First-principles data

DFT-PBEsol run on Pd3Ge4 (C2/m) finished: cell volume V = 240.0 Å³, number of formula units Z = 2
PET-OMAD-S (machine-learned potential) run on Mg2In3AlO8 (R-3m) finished: cell volume V (hexagonal axes) = 504.6 Å³, number of formula units Z = 3
HSEsol run on Ba14Ag13ZnSiSb13 (P-6) finished: cell volume V (42 atoms) = 1276 Å³
DFT-PBE run on InBP2 (R3m) finished: cell volume (hexagonal axes) = 221.9 Å³, number of atoms in the cell = 12, volume per atom = 18.50 Å³
MACE-MPA-0 (machine-learned potential) run on L12 AlFe3 (Pm-3m) finished: cell volume V = 47.39 Å³, number of atoms in the cell = 4
SG4 run on Mo15Ru (Pm-3m) finished: unit cell volume = 243.8 Å³, number of formula units Z = 1
DFT-r2SCAN run on MoCo3Ni3 (P2_1/m) finished: volume of the conventional unit cell (Z = 8) = 630.0 Å³
PET-OMAD-S (machine-learned potential) run on Ti2AlC MAX phase (P63/mmc) finished: conventional cell volume (Z = 2) = 108.8 Å³
DFT-PBE run on Fe3Sn2Sb (P6/mmm) finished: unit-cell volume = 109.5 Å³, number of formula units Z = 1
DFT-PBEsol run on Y2RhSi2 (C2/m) finished: unit cell volume = 382.4 Å³, number of formula units Z = 4
DFT (LDA) run on Hg4TiGeSe8 (C2) finished: unit cell volume = 710.9 Å³, number of atoms in the cell = 28, volume per atom = 25.39 Å³
DFT-r2SCAN run on YCl3 (P6_3/m) finished: unit cell volume = 194.1 Å³, number of atoms in the cell = 8
DFT-r2SCAN run on YNiSb (F-43m) finished: cell volume = 253.7 Å³, number of atoms in the cell = 12
DFT (LDA) run on Nb2TaMo (Pmmm) finished: unit cell volume (Z = 1) = 65.90 Å³
r2SCAN+rVV10 run on RbK4Br5 (Immm) finished: unit cell volume = 720.4 Å³, number of atoms in the cell = 20
DFT-PBE run on CaAcRuIr3 (R3m) finished: unit cell volume (hexagonal axes, 18 atoms) = 348.7 Å³
r2SCAN+rVV10 run on LuYAg2Se4 (R-3m) finished: conventional cell volume (hexagonal axes, 24 atoms) = 559.9 Å³
r2SCAN+rVV10 run on SnTe (Pnma) finished: cell volume V (8 atoms) = 259.1 Å³
DFT-r2SCAN run on hexagonal Li2O2 (P6_3/mmc) finished: unit cell volume = 63.68 Å³, number of atoms in the cell = 8, volume per atom = 7.960 Å³
DFT-r2SCAN run on NiAu2Zn (P4mm) finished: unit-cell volume (Z = 1) = 58.56 Å³, volume per atom = 14.64 Å³
MACE-MPA-0 (machine-learned potential) run on LuTaSe4 (P2/c) finished: conventional cell volume = 292.4 Å³, number of formula units Z = 2
r2SCAN+U run on MnHfN2 (I41/amd) finished: volume of the conventional unit cell (Z = 4) = 185.3 Å³
DFT-r2SCAN run on Hf2ZrN (Immm) finished: cell volume (8 atoms) = 141.4 Å³
DFT-HSE06 run on Ba4Mg3Zn (P4/mmm) finished: volume of the unit cell = 322.4 Å³, number of formula units Z = 1